Calculated properties

At the DFT-r2SCAN level, orthorhombic CaFeRh (Imma) shows a partial DOS of Ca 3d states at E_F per eV and Ca atom of 0.32, a partial DOS of Fe 3d states at E_F per eV and Fe atom of 1.06 and a partial DOS of Rh 4d states at E_F per eV and Rh atom of 0.43.
At the DFT-HSE06 level, CeTb3Se6 (R3) (remark: 4f levels left out) shows a computed E_gap of 2.9 eV.
According to r2SCAN+U, triclinic Ba4Fe4O11 (P1) has a net magnetic moment μ of 0.0 μ_B/atom.
At the PET-OMAD-S (machine-learned potential) level, NaAg3C4N4S4 (P1) shows a lowest zone-center optical phonon frequency (negative if imaginary) of 28.77 1/cm.